1. hcp copper: r²SCAN unit cell volume (2 atoms) 23.20 Å³
2. neodymium tetraboride (No. 127): MACE-MPA-0 (a learned potential that was trained on PBE), at its own relaxed structure and not DFT's volume of the unit cell (Z = 4) 216.8 Å³
3. C14H24Ge2 (C2/m): r²SCAN+D3(BJ) cell volume V 780.3 Å³, number of formula units Z 2
4. bismuth telluroiodide (No. 156): r²SCAN+rVV10 volume of the unit cell (3 atoms) 115.3 Å³
5. InGa$_{5}$As$_{6}$ (No. 115): PET-MAD-S 1.6 (machine-learned potential) volume of the conventional unit cell 284.7 Å³, number of atoms in the cell 12, volume per atom 23.73 Å³
6. Ca$_{2}$LiGa$_{3}$Al$_{4}$ (No. 115): r²SCAN unit cell volume 199.1 Å³, number of formula units Z 1
7. HgZnSe2 (P3m1): PET-MAD-S 1.6 (machine-learned potential) unit cell volume (4 atoms) 104.4 Å³
8. InGaAsI (No. 187): LDA (remark: doubtful: it relaxed to a cell whose proportions differ from the given one's by over 8%) unit cell volume (8 atoms) 238.2 Å³
9. Ag$_{2}$CuPS$_{4}$ (No. 121): vdW-DF-cx conventional cell volume 320.0 Å³, number of atoms in the cell 16
10. Ta2CN (Amm2): SOGGA unit-cell volume (24 atoms) 276.9 Å³
11. hexagonal SrPt3ZnB (P6/mmm): r²SCAN volume of the unit cell 196.3 Å³, number of formula units Z 2, volume per atom 16.36 Å³
12. Ti$_{3}$In$_{5}$ (No. 11): r²SCAN volume of the conventional unit cell 326.2 Å³, number of formula units Z 2
13. Fe$_{4}$CrO$_{8}$ (No. 12): r²SCAN+U unit cell volume (Z = 2) 283.4 Å³
14. BaYAuTe$_{3}$ (No. 11): r²SCAN+rVV10 conventional cell volume (Z = 2) 392.9 Å³
15. zinc silicate (No. 148): r²SCAN+rVV10 unit cell volume (hexagonal axes, 126 atoms) 1551 Å³
16. Sc$_{2}$ZrCo$_{3}$ (No. 123): r²SCAN volume of the conventional unit cell (6 atoms) 95.31 Å³
17. BeHg$_{4}$S$_{5}$ (No. 156): PET-OMAD-S (machine-learned potential) cell volume (Z = 2) 459.2 Å³
18. Ga$_{2}$BiAs (No. 115): PET-MAD-S 1.6 (machine-learned potential) conventional cell volume 109.0 Å³, number of formula units Z 1, volume per atom 27.26 Å³
19. LuV$_{4}$Cr$_{3}$O$_{12}$ (No. 12): PBE+U volume of the conventional unit cell (Z = 2) 423.2 Å³
20. Pb5C3Ge2 (P3m1): rev-vdW-DF2 unit cell volume (10 atoms) 251.8 Å³
21. PtNi$_{3}$ (No. 47): LDA conventional cell volume 45.59 Å³, number of formula units Z 1
22. Ti3W3SiGe2 (P-62m): r²SCAN unit-cell volume 138.6 Å³, number of formula units Z 1
23. PdPbBi (No. 198): r²SCAN+rVV10 unit cell volume (Z = 4) 306.4 Å³, volume per atom 25.53 Å³
24. MoAs2 (C2/m): r²SCAN conventional cell volume (12 atoms) 203.5 Å³